Simulation summary

r²SCAN predicts that V2MnNiIr2Al2 (P-4m2) has an unsigned quadrupole coupling constant (QCC) of Mn of 5.72 MHz, a frequency of the uppermost Mn NQR line of 1.72 MHz, an EFG V_zz (Ni) of -5.24 ×10²¹ V/m², a η_Q(Ni) of 0.00, an unsigned quadrupole coupling constant (QCC) of Ni of 20.5 MHz and a frequency of the uppermost Ni NQR line of 10.3 MHz.
r²SCAN gives Al2ScLa3O9 (P-3m1) an energy separation between the two highest valence bands of 0.00 eV.